monoclinic C7H2NBr3 in P21/m | r²SCAN+rVV10 shifted to the HSE06 gap | refractive index at 589 nm at 39° to the c axis: 1.59 | RI at 589 nm (along b): 2.04 | RI at 589 nm (vibration direction 44° from a): 2.25
orthorhombic Zr3Ru in Cmcm | DFT-r2SCAN | ω_p: 3.42 eV | rms band velocity at the Fermi level: 2.84 ×10⁵ m/s | product of electrical resistivity ρ and carrier mean free path λ: 13.2 ×10⁻¹⁶ Ω m² | lowest Drude plasma frequency: 2.63 eV | highest plasma frequency ω_p in any direction: 4.39 eV | resistivity–mean free path product along the best axis: 8.79 ×10⁻¹⁶ Ω m²
tetragonal Pd3Ni3GeSi5 in P4mm | LDA (VWN) | N(E) within ~0.4 eV of E_F: 0.302 states/eV per atom
olivine-type CaYGaO4 in Pnma | DFT-r2SCAN | mean atomic volume: 14.1 Å³ per atom
hexagonal Sc3Ga4Ge2(10-10) in P-62m, film thickness 17.8 Å | N12 | vacuum work function: 3.25 eV
orthorhombic HfZr6Nb in Amm2 | DFT-r2SCAN | mean atomic volume: 22.5 Å³ per atom
Cu4O(PO4)2 in Pnma | DFT-r2SCAN (remark: without LO-TO splitting) | highest optical phonon frequency at Γ: 1209 cm-1
rhombohedral Ca2Pd3Ag in R-3m | r²SCAN+SOC | N(E) within ~0.2 eV of E_F: 0.383 states/eV per atom
tetragonal RhIr2Ga4 in I4/mmm | DFT-r2SCAN | imaginary part of the interband dielectric function at 3 eV: 9.8 | imaginary part of the interband dielectric function at 5 eV: 5.9
cubic ScPd2Cd in Fm-3m | revTPSS | N(E) within ~0.2 eV of E_F: 0.574 states/eV per atom | mean Fermi speed: 6.300 10⁵ m/s
monoclinic AgCdInSe3 in Cm | r²SCAN with spin–orbit coupling (remark: The undoped crystal's own electrons and holes change the coefficient by 10 μV/K or more up to 10¹⁸ per cm³ at 300 K, up to 10¹⁹ at 600 K and up to 10²⁰ at 900 K, and the second set's often at heavier doping and lower temperature too. Those values, of which some even have their sign reversed, hang on the gap, and on giving electrons and holes the same relaxation time. r2SCAN usually makes a gap too narrow. HSE06 gives these bands a gap of 0.71 eV) | Seebeck coefficient S of the undoped material in its most conductive direction at 300 K: -102 μV/K | Seebeck coefficient S of the undoped material in its most conductive direction at 600 K: -18 μV/K | Seebeck coefficient S of the undoped material in its most conductive direction at 900 K: 6 μV/K | 300 K undoped thermopower along the axis of second-highest σ: -283 μV/K | 600 K undoped thermopower along the axis of second-highest σ: -166 μV/K | 900 K undoped thermopower along the axis of second-highest σ: -139 μV/K
tetragonal V4WCr in P4/mmm | DFT-HSE06 | lowest zone-center optical phonon frequency (negative if imaginary): -134.0 cm-1
KFeS2 in C2/c | DFT-HSE06 | calculated bandgap energy: 2.47 eV; vs experimental value: band gap 0.35 eV
hexagonal barium silicide (BaSi2) in P6/mmm | DFT-HSE06 | N(E) within ~0.2 eV of E_F: 0.493 states/eV per atom | mean Fermi speed: 6.704 10⁵ m/s
L12 ScIr3 | DFT-r2SCAN | imaginary part of the interband dielectric function at 3 eV: 14 | imaginary part of the interband dielectric function at 5 eV: 12
monoclinic UCd2O5 in C2/c, +3% (001) biaxial strain, out-of-plane dimension fixed | HISS+SOC | calculated bandgap energy: 4.50 eV
monoclinic dialuminum trisulfide (Al2S3) in Cc | DFT-r2SCAN | electron effective mass at 2° from c*: 0.32 mₑ | conduction-band effective mass along b: 0.80 mₑ | electron effective mass along a direction 2° from [100]: 1.7 mₑ
tetragonal Ti3V2Zn in P4/mmm | DFT-r2SCAN | density of states at the Fermi energy: 0.38 per eV per atom
α-iron tetraphosphide in P21/c | DFT-r2SCAN | static relative permittivity: 20.2
monoclinic Cu2Al2Te3S in C2 | r²SCAN+rVV10 | energy above the hull (EAH): 33 meV/atom | E_coh per atom: 3.80 eV/atom | theoretical density: 5.04 g/cm³ | energy of formation including the spin-orbit interaction: -0.500 eV/atom
Ba4Pt3 in I-43d | DFT-r2SCAN (remark: metallic, and in good metals electrons carry most of the heat) | ratio of bulk modulus to shear modulus: 2.58 | compressional wave velocity: 2.55 km s⁻¹ | shear wave velocity: 1.29 km s⁻¹ | average speed of sound: 1.44 km s⁻¹ | Debye temperature T_D: 135 K | amorphous limit of the lattice thermal conductivity: 0.28 W/(m·K)
tetragonal CuAl2(110) grown on hexagonal WS2(0001) | r²SCAN+rVV10 | shortest interfacial contact distance: 2.60 Å | dipole-induced potential shift at the interface: -0.05 eV
monoclinic Sr4BiO7 in P21 | DFT-r2SCAN | N_V (300 K): 2.8e+20 cm⁻³ | valence-band separation E_v1 − E_v2 within the VBM spin channel: 0.00 eV | splitting between the highest spin-up and highest spin-down valence states: 0.05 eV
KLuO2 in P63/mmc | MACE-MPA-0 (machine-learned potential) | lowest zone-center optical phonon frequency (negative if imaginary): 39.25 cm-1
tetragonal Mg3AgSn2 in P4/mmm | DFT-r2SCAN | theoretical density: 5.33 g/cm³
orthorhombic Ti3CuO in Cmcm | DFT-r2SCAN | plasma energy ħω_p: 2.9 eV | ⟨v_F²⟩^(1/2): 0.23 ×10⁶ m/s | Fermi-level density of states g(E_F) summed over spin: 0.77 per eV per atom | dimensionless electron–phonon coupling (EPC) strength λ: 0.58 | λ_tr: 0.69 | energy below which phonons contribute 50% of the transport coupling constant λ_tr: 19 meV
La6Zn5 in Immm | DFT-r2SCAN | bare intraband plasma frequency ħω_p: 2.92 eV | minimum Drude plasma frequency over polarization directions: 2.72 eV | lowest plasmon excitation energy: 11.68 eV | localized surface plasmon resonance quality factor −ε_1/ε_2 at 633 nm: 0.33 | total solar absorptance of an opaque surface: 38 % | fraction of daylight transmitted by a 10-nm-thick film: 24 %
tetragonal Th2Tl in I4/mcm | DFT-r2SCAN | bulk modulus B: 70 GPa
TiIn3N4 in Pm | GFN1-xTB (tight binding) | lowest zone-center optical phonon frequency (negative if imaginary): 68.30 cm-1
orthorhombic SrCaAuSi3 in Fmmm | DFT-r2SCAN | mean net atomic charge of Sr from Bader analysis: 1.41 e | mean net atomic charge of Ca from Bader analysis: 1.42 e | mean net atomic charge of Au from Bader analysis: -1.38 e | mean net atomic charge of Si from Bader analysis: -0.48 e
MgZnF4 in Pnc2 | DFT-r2SCAN | calculated bandgap energy: 5.52 eV
Ba4Ga4SnSe12 in P-421c, at 600 K | r²SCAN+rVV10 | κ_L along a: 0.47 W/(m·K) | lattice thermal conductivity κ_l in the b direction: 0.47 W/(m·K) | κ_L,c: 0.72 W/(m·K)